MgZnO2 [P4/mmm], +1% uniaxial strain along [110] by evGW0@r²SCAN => computed bandgap energy 4.0 eV; vs measured: Mg0.5Zn0.5O (alloy): band gap = 4.5 eV (film)
NH₄MnPO₄·H₂O [Pmn2₁, orthorhombic] by r²SCAN+U+rVV10 => P 3p PDOS per atom integrated over occupied states 1.1, centroid of the occupied P 3p PDOS (E_VBM = 0) -6.05 eV, O 2p PDOS per atom integrated over occupied states 5.1, centroid of the occupied O 2p PDOS (E_VBM = 0) -4.18 eV
Ta₃SiC [Cmcm, orthorhombic] by Ziman's formula (on r²SCAN's electron-phonon coupling, with PBEsol's spin-orbit correction) => (1/ρ)(dρ/dT) of the phonon-limited resistivity at 300 K in r2SCAN with any SOC correction 0.393 % per K
C4H12ORe [C2/c] by r²SCAN+rVV10 => energy separation to the next valence band of the same spin 0.00 eV
Mo₂N₃(112̄4) surface [P6₃/mcm, hexagonal] by r2SCAN meta-GGA => surface formation energy 1.4 J/m^2
In₂SiTe [I4̄2d, tetragonal] by r²SCAN+rVV10 and r²SCAN (remark: signs depend on the cell's orientation) => piezoelectric polarisation per unit strain, e14 0.16 C m⁻², piezoelectric polarisation per unit strain, e36 0.18 C m⁻²
Au₆Ag₂Sb [C2/m, monoclinic] by r2SCAN meta-GGA => Sb 5p PDOS per atom integrated over occupied states 3.5, mean energy of the filled antimony 5p states measured from the Fermi level -4.01 eV
Ni3RuGa4 [P4/mmm] by r2SCAN meta-GGA => plasma frequency 5.33 eV, root mean square (RMS) electron velocity on the Fermi surface 6.12 ×10⁵ m/s, figure of merit ρ0λ 11.2 ×10⁻¹⁶ Ω m², plasma frequency along the direction where it is lowest 3.44 eV, maximum plasma frequency 6.05 eV, resistivity × MFP along the best axis 8.53 ×10⁻¹⁶ Ω m²
KPaAs₂O₈ [P3̄m1, trigonal] by r2SCAN meta-GGA => energy above the hull (EAH) 19 meV atom⁻¹, energy of cohesion 5.16 eV per atom, calculated density 4.38 g/cm^3, ΔHf (incl. SOC) -2.199 eV per atom
Zn₃Co₂La₂ [C2/m, monoclinic] by r2SCAN meta-GGA => B0 66 GPa
LiGeAsO₅ [P1̄, triclinic], temperature: 300 by Boltzmann equation in PET-MAD, on a structure that the potential relaxed and DFT didn't => fractional contribution of the wave-like channel to κph at T = 300 K from the BTE using a machine-learning potential (MLP) 2.22 %, proportion of heat-carrying phonon scattering due to 4-phonon interactions at 300 K (Peierls-Boltzmann equation, machine-learning force field) 3.3 %, mean free path above which phonons carry half of the heat at 300 K (Boltzmann transport, machine-learned potential) 78.2 nm, MLIP lattice thermal conductivity in the a direction at 300 K from the phonon BTE 26.58 W m⁻¹ K⁻¹, lattice thermal conductivity along the b axis at 300 K from the Boltzmann transport equation with a machine-learning potential 25.76 W m⁻¹ K⁻¹, κL,c(300 K) from MLIP + phonon BTE 15.17 W m⁻¹ K⁻¹
YC₇ [C2/m, monoclinic] by r²SCAN+D4 => B0 149 GPa
CeNiBiH2 [P63/mmc] by r2SCAN meta-GGA (remark: the magnetic order is undecided) => largest atomic magnetic moment 1.00 μB, magnetisation μ0M 0.00 T, modulus of the electron spin polarization P(EF) 0.00 %
TiCu₄Te₄ [I4̄2m, tetragonal] by r2SCAN meta-GGA => Cu–Te nearest-neighbor distance 2.55 Å, Ti–Te nearest-neighbor distance 2.64 Å
GaPtZr₄ [P4/mcc, tetragonal] by r2SCAN meta-GGA => calculated density 8.54 g/cm^3, decomposition energy (negative if stable) 16 meV atom⁻¹, energy of cohesion 5.87 eV per atom, DOS at EF 1.00 per eV per atom
cubic ScSb(100) on cubic ZnS(100), fit 2 by r²SCAN+rVV10 (remark: this method failed a lab check: work of separation) => interfacial work of separation 0.570 J/m^2
CrPd9Te2 [P4/mmm] by r2SCAN meta-GGA => computed bandgap energy 0.0 eV
Lu₁₃Gd₃O₂₄ [C2, monoclinic] by HSE06 hybrid DFT => electronic dielectric constant 3.66, refractive index (RI) 1.91, linear birefringence 0.002, normal-incidence reflectance below the band gap 0.098, electronic polarizability volume 63.8 Å³ per formula unit
Zr₂La₂O₇ [C2/m, monoclinic], zirconium-on-lanthanum antisite (Zr_La), in the growth limit that most favours this defect by r²SCAN with HSE06 band edges (remark: further charges may be stable) => midgap formation energy -1.01 eV
C14H8N2Se3 [Pca21], at 8 GPa by MS0 => me* 1.79 m₀
C14 Be₂Re(112̄0) surface by r2SCAN meta-GGA => electron work function 5.1 eV
MnFe3Co10 [Pm] by HSE06 hybrid DFT => density of electronic states g(E) within roughly 0.4 eV on either side of the Fermi level 0.290 states/eV per atom, electron spin polarization in an energy window around EF -27.71 %, highest spin moment of any atom 3.506 μB
ZrKS₂F [P2₁/m, monoclinic] by r2SCAN meta-GGA => energy above the hull (EAH) 0.0 meV atom⁻¹, energy of cohesion 5.05 eV per atom, calculated density 3.05 g/cm^3
InCdSbS [R3m, rhombohedral], free holes by r²SCAN+SOC (remark: The undoped crystal's own electrons and holes change the coefficient by 10 μV/K or more up to 10¹⁹ per cm³ at 300 K, up to 10¹⁹ at 600 K and up to 10²⁰ at 900 K, and the second set's often at heavier doping and lower temperature too. Those values hang on the gap, and on giving electrons and holes the same relaxation time. r2SCAN usually makes a gap too narrow. HSE06 gives these bands a gap of 0.04 eV) => peak thermoelectric power factor per relaxation time at 600 K for a thermopower magnitude of 100 μV/K or more 8.2 ×10¹⁰ W/(m K² s), peak thermoelectric power factor per relaxation time at 900 K for a thermopower magnitude of 100 μV/K or more 14 ×10¹⁰ W/(m K² s)
antifluorite Mg2Ge [Fm-3m], temperature: 600, bands: hse06, carriers: electrons, doping: 19 by perturbation theory (r²SCAN) => electronic contribution to the dielectric constant as entered in AMSET 13.0
In₄SrBaO₈ [P3̄1m, trigonal] by HSE06 hybrid DFT => calculated density 5.453 g/cm^3, mean distance to the closest neighbouring atom 2.144 Å, lattice parameter along the a axis 5.843 Å, c-axis lattice parameter 8.367 Å, average of the 4 shortest interatomic distances from the In site 2.042 Å
IrSr₂Ba [Cmcm, orthorhombic] by r²SCAN+rVV10 => ħω_p (intraband, unscreened) 2.48 eV, smallest eigenvalue of the unscreened plasma frequency tensor 2.19 eV, lowest volume plasmon energy Ep 9.39 eV, solar-weighted absorptance of an optically thick sample 52 %, visible light transmittance of a 10 nm film 36 %, width of the hyperbolic region 0.00 eV
C₁₉H₇BF₁₀O [P1̄, triclinic] by r²SCAN+rVV10 => volume 10 Å³/atom
AuGeSe [Pca2₁, orthorhombic] by r2SCAN meta-GGA => Au 5d PDOS per atom integrated over occupied states 9.4, mean energy of the filled gold 5d states measured from the Fermi level -5.22 eV, Ge 4s PDOS per atom integrated over occupied states 1.7, mean energy of the filled germanium 4s states measured from the Fermi level -8.30 eV, Ge 4p PDOS per atom integrated over occupied states 2.4, mean energy of the filled germanium 4p states measured from the Fermi level -4.00 eV
AlGaIr₄Fe₂ [P4/mmm, tetragonal] by DFT (PBEsol) => lowest optical phonon frequency at Γ (imaginary shown as negative) 88.04 cm^-1
Y2TeH4 [R-3m] by AM05 => E_form -0.8 eV per atom
GaCaSiH [P3m1, trigonal] by r2SCAN meta-GGA => me* 0.28 m₀